{"compound": "CoGaSe3", "space_group": "P1", "method": "r²SCAN+rVV10", "volume of the unit cell (Z = 16) [Å³]": 1760, "volume per atom [Å³]": 22.00}
{"compound": "PtSnS₂SeTe", "space_group": "No. 1", "method": "r²SCAN+D3(BJ)", "volume of the unit cell (12 atoms) [Å³]": 286.9}
{"compound": "Sn₂MoS₆", "space_group": "No. 162", "method": "r²SCAN+rVV10", "cell volume V (9 atoms) [Å³]": 196.8}
{"compound": "Al₃Rh₄Sc", "space_group": "No. 47", "method": "PET-OMat-S (machine-learned potential)", "volume of the conventional unit cell (8 atoms) [Å³]": 114.3}
{"compound": "GaIn₅Sb₅As", "space_group": "No. 8", "method": "DFT-PBEsol", "unit cell volume (24 atoms) [Å³]": 779.9}
{"compound": "GaGd₃O", "space_group": "No. 221", "method": "DFT-r2SCAN", "remark": "not the ground state", "conventional cell volume (Z = 1) [Å³]": 108.1}
{"compound": "WS", "space_group": "No. 109", "method": "DFT-r2SCAN", "unit cell volume (8 atoms) [Å³]": 115.4, "volume per atom [Å³]": 14.43}
{"compound": "Al₄Ir₂NiCa", "space_group": "No. 166", "method": "DFT-r2SCAN", "volume of the unit cell (hexagonal axes, Z = 3) [Å³]": 398.9}